Calculated properties

According to r²SCAN+rVV10, KSn2I6 (C2/m) has a cell volume (Z = 2) of 802.1 Å³. At the PBEsol+D3(BJ) level, half-Heusler LiAlSi shows a cell volume of 198.2 Å³ and a number of formula units Z of 4. According to r2SCAN meta-GGA, rhombohedral YZr3Zn4 (R-3m) has a cell volume (hexagonal axes, 24 atoms) of 462.7 Å³. According to r2SCAN meta-GGA, tetragonal Sr2RuIrSi2 (P-4m2) has a cell volume (Z = 1) of 148.4 Å³. According to r2SCAN meta-GGA, monoclinic La4Y2O9 (C2/m) has a cell volume of 477.3 Å³ and a number of formula units Z of 2. According to DFT (PBEsol), monoclinic MgCd5Hg2Se8 (Cm) has a cell volume of 897.6 Å³ and a number of formula units Z of 2. According to r2SCAN meta-GGA, rhombohedral Lu3Mg2MnS8 (R-3m) has a cell volume (hexagonal axes, Z = 3) of 944.2 Å³. At the r²SCAN+rVV10 level, orthorhombic Ba2BiS3 (Immm) shows a cell volume (Z = 2) of 359.3 Å³ and a volume per atom of 29.94 Å³. According to r²SCAN+rVV10, rhombohedral TlTmSe2 (R-3m) has a cell volume (hexagonal axes) of 332.0 Å³, a number of formula units Z of 3 and a volume per atom of 27.67 Å³. At the r2SCAN meta-GGA level, SrIrPdGa2 (I-4m2) shows a cell volume of 194.4 Å³ and a number of atoms in the cell of 10. At the DFT (PBE) level, tetragonal MnPdPtCo (P4mm) shows a cell volume of 55.76 Å³, a number of atoms in the cell of 4 and a volume per atom of 13.94 Å³. According to DFT (PBE), anatase TiO2 (I41/amd) has a cell volume of 140.2 Å³ and a number of formula units Z of 4. According to DFT (PBEsol), orthorhombic Pb3Sn2Se5 (Immm) has a cell volume (20 atoms) of 551.2 Å³ and a volume per atom of 27.56 Å³. According to r²SCAN+U+rVV10, trigonal Mg2NiI6 (P-31m) has a cell volume of 296.6 Å³ and a number of formula units Z of 1. At the rev-vdW-DF2 level, NiBr2 (P-3m1) shows a cell volume of 69.55 Å³ and a number of formula units Z of 1. According to PET-MAD-S 1.6 (machine-learned potential), monoclinic Ga4Al3N5P2 (Cm) has a cell volume (Z = 2) of 369.9 Å³. According to MACE-MPA-0 (machine-learned potential), orthorhombic Cu3Ag3Al2 (Pmm2) has a cell volume of 119.4 Å³ and a number of formula units Z of 1. According to r²SCAN0, trigonal K2GeF6 (P-3m1) has a cell volume (9 atoms) of 124.1 Å³. At the r2SCAN meta-GGA level, monoclinic La2YC6 (C2/m) shows a cell volume of 288.2 Å³ and a number of atoms in the cell of 18. According to r2SCAN meta-GGA, orthorhombic LaInSe2 (Pmn21) has a cell volume of 216.5 Å³, a number of formula units Z of 2 and a volume per atom of 27.07 Å³. At the r2SCAN meta-GGA level, PbMg(TeO3)2 (P3m1) shows a cell volume of 185.2 Å³ and a number of atoms in the cell of 10. At the SevenNet-l3i5 (machine-learned potential) level, orthorhombic MnCoNi2 (Pmmm) shows a cell volume (Z = 1) of 45.34 Å³. At the r²SCAN+rVV10 level, ZrMo2Se4Te2 (Cm) shows a cell volume (Z = 2) of 427.9 Å³. According to r2SCAN meta-GGA, tetragonal Rh4Pd4Zn6Te (P4mm) has a cell volume (Z = 1) of 220.7 Å³.